DFT results

Task: estimate the DD-RSH-CAM result for Al_Hf in tetragonal HfO₈Zr₃ in I4̄2m, no. 121.
Answer: triple donor level (2+/3+) above E_v 1.60 eV, triple donor level (2+/3+) below E_c 5.22 eV, double donor level (1+/2+) above E_v 1.71 eV, double donor level (1+/2+) below E_c 5.11 eV, transition level (1-/1+) above E_v 2.17 eV and transition level (1-/1+) below E_c 4.65 eV

Q: What does HSE06 give for Eu_Ba in mazorite (barium orthophosphate) (site 3a at 0 0 0)?
A: The donor level (0/1+) above E_v is 2.33 eV and the donor level (0/1+) below E_c is 4.67 eV.

Task: estimate the HSE06 result for Vac_Sr in monoclinic B₂S₆Sr₃ in C2/c, no. 15 (site 4e at 0 0.02 0.25).
Answer: transition level (2-/0) above E_v 1.07 eV and transition level (2-/0) below E_c 2.23 eV

Task: estimate the DD-RSH-CAM result for N_O in monoclinic K₃O₃SV in P2₁/m, no. 11 (site 2e at 0.69 0.25 0.52).
Answer: acceptor level (1-/0) above E_v 3.00 eV and acceptor level (1-/0) below E_c 3.42 eV

Task: estimate the r2SCAN with HSE06 band edges result for Oᵢ in orthorhombic BaClNO₃ in Pnma, no. 62 (remark: further charges may be stable).
Answer: double donor level (1+/2+) above E_v 0.33 eV, double donor level (1+/2+) below E_c 4.57 eV, donor level (0/1+) above E_v 1.19 eV, donor level (0/1+) below E_c 3.71 eV, transition level (2-/0) above E_v 3.89 eV and transition level (2-/0) below E_c 1.00 eV

Q: What does HSE06 give for Li on Ge's site in alpha-GeSe in Pnma?
A: The acceptor level (1-/0) above E_v is 0.04 eV and the acceptor level (1-/0) below E_c is 1.31 eV.

Q: What does PBE0 give for the Mg_Zr–Ca_Zr center in monoclinic zirconium dioxide in P2₁/c, no. 14 (remark: the host may rearrange around Ca_Zr–Mg_Zr(-1); the host may rearrange around Ca_Zr–Mg_Zr(-2))?
A: The double acceptor level (2-/1-) above E_v is 1.70 eV.

Q: What does DD-RSH-CAM give for Hᵢ in monoclinic B₂S₄Sr in P2₁/c, no. 14?
A: The transition level (1-/1+) above E_v is 1.89 eV and the transition level (1-/1+) below E_c is 2.60 eV.

Q: What does HSE06 give for O_As in monoclinic AsP₃Sn₂Zn₂ in C2, no. 5?
A: The transition level (1-/1+) above E_v is 0.87 eV and the transition level (1-/1+) below E_c is 0.52 eV.

Q: What does r2SCAN give for the Vac_Al–C_N center in 2H-aluminum nitride (remark: C_N–v_Al(+5) can rearrange into a lower defect; C_N–v_Al(+5) may not be converged; C_N–v_Al(+4) can rearrange into a lower defect; C_N–v_Al(+4) may not be converged; C_N–v_Al can rearrange into a lower defect)?
A: The transition level (4+/5+) above E_v is -0.45 eV.

Task: estimate the HSE06 result for O vacancy in tetragonal BiOCl in P4/nmm.
Answer: transition level (0/2+) above E_v 2.50 eV and transition level (0/2+) below E_c 1.08 eV

Task: estimate the HSE06 result for O_Se in orthorhombic indium(III) selenide in Imm2, no. 44 (site 4d at 0 0.35 0.21).
Answer: donor level (0/1+) above E_v 0.06 eV and donor level (0/1+) below E_c 1.07 eV